PET-OMat-S (machine-learned potential) predicts that Co3 Mo1 Si4 (R3, #146) has a unit cell volume (hexagonal axes) of 290.1 Å³ and a number of formula units Z of 3. TM predicts that B6 Lu2 Mg1 (P6/mmm, #191) has a unit cell volume of 94.54 Å³, a number of atoms in the cell of 9 and a volume per atom of 10.50 Å³. PET-OMat-S (machine-learned potential) gives Ag1 Al2 Ni1 (R3m, #160) a unit cell volume (hexagonal axes, 12 atoms) of 180.0 Å³ and a volume per atom of 15.00 Å³. PET-OMat-S (machine-learned potential) gives Al1 Ge1 V6 (Amm2, #38) a volume of the conventional unit cell of 220.0 Å³, a number of formula units Z of 2 and a volume per atom of 13.75 Å³. rev-vdW-DF2 predicts that Ge1 S7 Se3 Sn4 (P3m1, #156) has a volume of the unit cell of 349.5 Å³ and a number of atoms in the cell of 15. GFN1-xTB (tight binding) predicts that wurtzite InN (P6_3mc, #186) has a cell volume of 69.68 Å³, a number of formula units Z of 2 and a volume per atom of 17.42 Å³. PET-OMat-S (machine-learned potential) predicts that Cu6 Se8 Ta1 V1 (P-4m2, #115) has a unit cell volume of 364.3 Å³ and a number of formula units Z of 1. DFT (PBEsol) gives Hf1 N3 W2 (P-3m1, #164) a cell volume V (Z = 1) of 62.54 Å³. r2SCAN+D3(BJ)-ATM gives BiTaO4 (Cm) a cell volume (12 atoms) of 181.8 Å³ and a volume per atom of 15.15 Å³. MS1 gives As1 Pd2 Si1 Sr1 (I4mm, #107) a conventional cell volume of 189.4 Å³ and a number of formula units Z of 2. r2SCAN+D3(BJ)-ATM predicts that K1 Lu1 O2 (R-3m, #166) has a cell volume V (hexagonal axes) of 180.8 Å³ and a number of formula units Z of 3. SevenNet-0 (machine-learned potential) gives O6 Pb2 Sr1 Ti1 (F-43m, #216) a unit cell volume of 556.4 Å³, a number of atoms in the cell of 40 and a volume per atom of 13.91 Å³. r2SCAN meta-GGA predicts that Ag4 Al5 Ni1 (P3m1, #156) has a conventional cell volume of 156.2 Å³, a number of atoms in the cell of 10 and a volume per atom of 15.62 Å³. r2SCAN meta-GGA predicts that Pt1 Rh1 Sb4 (P2_1/c, #14) has a cell volume (12 atoms) of 270.6 Å³ and a volume per atom of 22.55 Å³. r2SCAN meta-GGA gives Ce2NpHfN4 (P2/m) a cell volume V of 116.2 Å³ and a number of atoms in the cell of 8. r2SCAN meta-GGA predicts that Cu6SnWS8 (F-43m) has a volume of the conventional unit cell of 1341 Å³, a number of formula units Z of 4 and a volume per atom of 20.96 Å³. DFT-LDA predicts that Ga3 Zr1 (I4/mmm, #139) has a cell volume of 131.7 Å³ and a number of formula units Z of 2. r2SCAN meta-GGA predicts that ScTaIr2Sb2 (Pmn21) has a volume of the unit cell (Z = 2) of 244.5 Å³. r2SCAN meta-GGA gives Ge2 Pt1 Si1 Sr1 (Fmm2, #42) a cell volume V of 396.7 Å³ and a number of atoms in the cell of 20. MACE-MPA-0 (machine-learned potential) gives Ba3ZnO4 (Amm2) a volume of the conventional unit cell (Z = 2) of 375.7 Å³. vdW-DF3-opt2 predicts that ZrTiWTe6 (P312) has a cell volume (Z = 1) of 242.0 Å³. DFT (PBE) gives zincblende WC a cell volume V (8 atoms) of 103.5 Å³. PET-OMAD-S (machine-learned potential) predicts that O1 Zn1 (R3m, #160) has a unit cell volume (hexagonal axes, 18 atoms) of 212.5 Å³. WC gives In2 Pd1 (I4/mcm, #140) a unit cell volume (12 atoms) of 245.2 Å³.